Calculated properties

monoclinic La3ScTe6Y2 [C2/m, no. 12] by r2SCAN+rVV10 -> energy above hull 27 meV/atom, cohesive energy 5.03 eV/atom, states at Fermi level 0.66 per eV per atom, unenhanced Sommerfeld coefficient 18.6 mJ/(mol K²), density 6.36 g/cm³, formation energy with spin-orbit coupling -1.639 eV/atom
trigonal CuTe2Y [P3m1, no. 156] by r2SCAN+rVV10 -> vibrational entropy (50 K) 25.6 J/(mol K), vibrational entropy (100 K) 68.8 J/(mol K), vibrational entropy (200 K) 128.8 J/(mol K), vibrational entropy (298 K) 166.8 J/(mol K), vibrational entropy (600 K) 235.6 J/(mol K), vibrational entropy (1000 K) 286.0 J/(mol K)
hexagonal Ge6HfMn6 [P6/mmm, no. 191] by r²SCAN -> vibrational entropy (50 K) 23 J/(mol K), vibrational entropy (100 K) 104 J/(mol K), vibrational entropy (200 K) 263 J/(mol K), vibrational entropy (298 K) 377 J/(mol K), vibrational entropy (600 K) 594 J/(mol K), vibrational entropy (1000 K) 758 J/(mol K)
hexagonal DyRhSn [P-62m, no. 189] by r²SCAN (remark: 4f levels left out) -> energy above hull 0.0 meV/atom, states at Fermi level 0.58 per eV per atom, unenhanced Sommerfeld coefficient 4.11 mJ/(mol K²), density 10.24 g/cm³, formation energy with spin-orbit coupling -0.972 eV/atom
monoclinic Ir5Nb6Ru [C2/m, no. 12] by r²SCAN -> energy above hull 47 meV/atom, cohesive energy 7.22 eV/atom, states at Fermi level 0.82 per eV per atom, unenhanced Sommerfeld coefficient 23.2 mJ/(mol K²), density 14.15 g/cm³, formation energy with spin-orbit coupling -0.508 eV/atom
orthorhombic Ir2PtZn8 [Cmmm, no. 65] by r²SCAN -> energy above hull 81 meV/atom, cohesive energy 3.15 eV/atom, states at Fermi level 0.39 per eV per atom, unenhanced Sommerfeld coefficient 10.2 mJ/(mol K²), density 11.18 g/cm³, formation energy with spin-orbit coupling -0.256 eV/atom
MgCo2B2 [I4/mmm] by PBEsol+DMFT -> electronic heat capacity coefficient γ 2.960 mJ/(mol K²)
rhombohedral F3Mo [R-3c, no. 167] by r2SCAN+U -> isochoric heat capacity (50 K) 16.4 J/(mol K), isochoric heat capacity (100 K) 41.2 J/(mol K), isochoric heat capacity (200 K) 70.0 J/(mol K), isochoric heat capacity (298 K) 82.8 J/(mol K), isochoric heat capacity (600 K) 94.8 J/(mol K), isochoric heat capacity (1000 K) 98.0 J/(mol K)
amorphous Si70Al30 oxynitride with 26% N by r2SCAN+rVV10 (remark: a learned potential made the glass) -> vibrational entropy at 300 K 1.52 k_B per atom, zero-point energy 103 meV/atom
PdAuIn2 [P-3m1], +1.5% biaxial strain in the (0001) plane by PBEsol+DMFT -> electronic heat capacity coefficient γ 4.016 mJ/(mol K²)
a-Se-Ag-In (22 at.% Ag and 7 at.% In, balance Se) by r2SCAN+rVV10 (remark: a learned potential made the glass) -> vibrational entropy at 300 K 5.46 k_B per atom, zero-point energy 21.8 meV/atom
tetragonal Mg2ScZn [I4/mmm, no. 139] by r²SCAN -> energy above hull 12 meV/atom, cohesive energy 2.42 eV/atom, states at Fermi level 0.40 per eV per atom, unenhanced Sommerfeld coefficient 3.72 mJ/(mol K²), density 3.27 g/cm³
cubic CuPtRhSn [F-43m, no. 216] by r²SCAN -> energy above hull 53 meV/atom, cohesive energy 4.90 eV/atom, states at Fermi level 0.67 per eV per atom, unenhanced Sommerfeld coefficient 6.36 mJ/(mol K²), density 13.22 g/cm³, formation energy with spin-orbit coupling -0.312 eV/atom
tetragonal Ba2P3Pd7Zn [I-4m2, no. 119] by r²SCAN -> energy above hull 46 meV/atom, cohesive energy 4.17 eV/atom, states at Fermi level 0.48 per eV per atom, unenhanced Sommerfeld coefficient 14.7 mJ/(mol K²), density 8.10 g/cm³
orthorhombic La2O9Se3 [Pnma, no. 62] by r²SCAN -> vibrational entropy (50 K) 32 J/(mol K), vibrational entropy (100 K) 105 J/(mol K), vibrational entropy (200 K) 234 J/(mol K), vibrational entropy (298 K) 335 J/(mol K), vibrational entropy (600 K) 545 J/(mol K), vibrational entropy (1000 K) 714 J/(mol K)
orthorhombic Co2GeSc2 [Immm, no. 71] by r²SCAN -> energy above hull 100 meV/atom, cohesive energy 4.74 eV/atom, states at Fermi level 0.40 per eV per atom, unenhanced Sommerfeld coefficient 4.75 mJ/(mol K²), density 5.91 g/cm³
monoclinic AsMg4N6P [Cm, no. 8] by r²SCAN -> mean linear thermal expansion coefficient at 300 K 4.108 10⁻⁶/K, mean Grüneisen parameter at 300 K 0.775, heat capacity at constant pressure at 300 K 197.3 J/(mol K), entropy at 298.15 K 155.5 J/(mol K)
tetragonal Ba4SrZn [P4/mmm, no. 123] by r²SCAN -> energy above hull 7 meV/atom, cohesive energy 1.98 eV/atom, states at Fermi level 0.62 per eV per atom, unenhanced Sommerfeld coefficient 8.76 mJ/(mol K²), density 3.63 g/cm³
orthorhombic Cu2V [Cmcm, no. 63] by PBEsol+DMFT -> electronic heat capacity coefficient γ 12.234 mJ/(mol K²)
monoclinic AgBrCl6Sb [C2, no. 5] by r2SCAN+rVV10 -> energy above hull 135 meV/atom, cohesive energy 2.35 eV/atom, states at Fermi level 0.20 per eV per atom, unenhanced Sommerfeld coefficient 4.23 mJ/(mol K²), density 3.23 g/cm³, formation energy with spin-orbit coupling -0.648 eV/atom
tetragonal Fr2O12SrV4 [P4/mmm, no. 123] by r2SCAN+U -> isochoric heat capacity (50 K) 114 J/(mol K), isochoric heat capacity (100 K) 205 J/(mol K), isochoric heat capacity (200 K) 306 J/(mol K), isochoric heat capacity (298 K) 359 J/(mol K), isochoric heat capacity (600 K) 431 J/(mol K), isochoric heat capacity (1000 K) 456 J/(mol K)
monoclinic La2O7Ti2 by r²SCAN -> isochoric heat capacity (50 K) 35 J/(mol K), isochoric heat capacity (100 K) 90 J/(mol K), isochoric heat capacity (200 K) 173 J/(mol K), isochoric heat capacity (298 K) 214 J/(mol K), isochoric heat capacity (600 K) 256 J/(mol K), isochoric heat capacity (1000 K) 267 J/(mol K)
a-Se-Te-Ge (34 at.% Te and 16 at.% Ge, balance Se) by r2SCAN+rVV10 (remark: a learned potential made the glass) -> vibrational entropy at 300 K 5.38 k_B per atom, zero-point energy 23.6 meV/atom
amorphous Al69Ba17Hf14 oxide by r2SCAN+rVV10 (remark: a learned potential made the glass) -> vibrational entropy at 300 K 2.10 k_B per atom, zero-point energy 80.4 meV/atom
AmOCl [P4/nmm] by r²SCAN -> energy above hull 0.0 meV/atom, cohesive energy 5.11 eV/atom, states at Fermi level 0.33 per eV per atom, unenhanced Sommerfeld coefficient 2.37 mJ/(mol K²), density 8.93 g/cm³, formation energy with spin-orbit coupling -3.025 eV/atom [experimental value: density = 8.95 g/cm³ (X-ray diffraction), formation enthalpy = -949.8 kJ/mol, or -3.2813 eV/atom (298 K)]
trigonal AuPdSb2 [P-3m1, no. 164] by r²SCAN -> energy above hull 28 meV/atom, cohesive energy 3.38 eV/atom, states at Fermi level 0.39 per eV per atom, unenhanced Sommerfeld coefficient 3.64 mJ/(mol K²), density 10.21 g/cm³, formation energy with spin-orbit coupling -0.226 eV/atom
tetragonal Ge2SiSn [I-42d, no. 122] by r²SCAN -> isochoric heat capacity (50 K) 26.4 J/(mol K), isochoric heat capacity (100 K) 54.0 J/(mol K), isochoric heat capacity (200 K) 81.2 J/(mol K), isochoric heat capacity (298 K) 90.4 J/(mol K), isochoric heat capacity (600 K) 97.2 J/(mol K), isochoric heat capacity (1000 K) 98.8 J/(mol K)
Y2ZnGa9 [P4/mmm] by r²SCAN -> energy above hull 110 meV/atom, cohesive energy 3.24 eV/atom, states at Fermi level 0.30 per eV per atom, unenhanced Sommerfeld coefficient 8.5 mJ/(mol K²), density 6.51 g/cm³
tetragonal Ba4Ir [I4_1/amd, no. 141] by r²SCAN -> energy above hull 28 meV/atom, cohesive energy 3.24 eV/atom, states at Fermi level 0.86 per eV per atom, unenhanced Sommerfeld coefficient 10.10 mJ/(mol K²), density 5.13 g/cm³, formation energy with spin-orbit coupling -0.161 eV/atom
tetragonal O6PbSnTi2 [I4mm, no. 107] by r²SCAN -> heat capacity at constant pressure at 300 K 201.0 J/(mol K), entropy at 298.15 K 236.4 J/(mol K)
WC-type NNb [P-6m2, no. 187], pressurized to 7.5 GPa by PET-OMAD-S (machine-learned potential) -> entropy at 298.15 K 29.38 J/(mol K) [experimental value: NNb (phase not stated) at ambient pressure: standard entropy = 34.52 J/(mol K) (298 K)]
tetragonal P4Pd4Zr3 [I-42m, no. 121] by PBEsol+DMFT -> electronic heat capacity coefficient γ 3.88 mJ/(mol K²)